Computed values

crystal; symmetry; system; theory; result; experiment
mercuric tungstate (HgWO₄); No. 15; -; r2SCAN; ε_∞ (r2SCAN) 4.69; -
AlZn₂K₂As₃; No. 6; -; HSE06; calculated E_gap 1.26 eV; -
OsHf; No. 221; -; PET-MAD-S 1.6 (machine-learned potential); "aggregate compressional wave velocity V_P 4.405 km/s; shear sound speed (polycrystalline) 2.476 km/s; Debye temperature from elastic wave velocities 318.5 K"; -
CuScS₂; No. 156; +1.6% uniaxial strain along [0001]; PBEsol; "lowest optical-branch frequency at the BZ center (negative for an imaginary mode) 106.4 cm⁻¹; Tr(κ_L)/3 at 300 K 4.895 W/m·K; lattice thermal conductivity perpendicular to the c axis at 300 K 5.292 W/m·K; lattice contribution to the c-axis thermal conductivity at 300 K 4.102 W/m·K; isotopically pure lattice thermal conductivity κ_pure at 300 K, averaged over x, y and z 4.916 W/m·K"; -
cubic magnesium fluorozirconate; -; -; r2SCAN; mean atomic volume 15.9 Å3/atom; -
MgNaAs; No. 62; -; HSE06; formation energy -0.73 eV atom⁻¹; -
tetragonal lead(II) titanate; No. 99; temperature: 300, carriers: holes, doping: 19; r2SCAN; "μ_h (AMSET, 300 K, second-best axis) 54 cm²/Vs; polar optical phonon (POP) fraction of intrinsic hole scattering at 300 K 71 %; polar optical phonon scattering rate of holes in the pure crystal at 300 K 43.4 per ps; hole mobility at p = 10¹⁹ cm⁻³ and 300 K (AMSET) 74 cm²/Vs; AMSET electrical conductivity at 300 K for a hole concentration of 10¹⁹ cm⁻³ 119 S/cm; dimensionless figure of merit at 300 K, optimized over hole concentration, for an assumed phonon thermal conductivity 0.28"; -
InLuKF₇; No. 38; -; r2SCAN; "high-frequency dielectric constant 2.16; lowest optical phonon frequency at Γ 56 cm⁻¹; frequency of the highest optical mode at the Γ point (LO–TO splitting included) 579 cm⁻¹"; -
CsPuCl6; Pmmn; -; r2SCAN; mean atomic volume 36.2 Å3/atom; -
SnTiBa₂O₆; No. 123; +1.5% biaxial strain in the (001) plane, other dimensions held; PBE; calculated E_gap 1.81 eV; -
Sc₄B₅C₃; No. 25; -; PBE; B_0 217 GPa; -
CsRb(N3)2; P4/nbm; -; HSE06; "calculated direct band gap 5.33 eV; calculated E_g (with SOC) 5.33 eV"; -
Zn₂Mg₅O₇; No. 12; -; r2SCAN+D4; harmonic average of the effective mass of holes over crystal directions 2.091 m₀; -
15R-SiC; R3m; -1% biaxial strain in the (0001) plane; BLYP+D3(BJ); harmonic average of the effective mass of holes over crystal directions 0.755 m₀; unstrained SiC (alpha, wurtzite, P63mc): hole mass = 1 m_e (300 K)
Hg₂TeS; No. 115; -; HSE06; calculated E_gap 0.15 eV; -
TlAu₂Sb; No. 26; no spin; r2SCAN; "ρ_calc 11.08 g/cc; E_coh per atom 2.94 eV atom⁻¹; electronic density of states at the Fermi level N(E_F) 0.175 per eV per atom"; -